Simulation summary

Within SCAN, HfRh₄Zn₂Si in P4/mmm, No. 123 is found to have a cell volume V of 109.3 Å³ and a number of formula units Z of 1.